Simulation summary

Compound; Symmetry; System; Method; Lowest optical phonon frequency at Γ (imaginary shown as negative) [cm^-1]
VPtGa; P-62m, No. 189; -; MACE-MPA-0 (machine-learned potential); 44.44
Cd2Zn3Te5; I-4m2, No. 119; shear strain of +2.4% between the [100] and [001] directions; MACE-MPA-0 (machine-learned potential); 30.32
CaAu2GeS4; I222, No. 23; lattice parameters set to CaAg2GeS4 values; DFT-PBEsol; -28.00
CaAg; Cmcm, No. 63; -; SevenNet-l3i5 (machine-learned potential); 74.20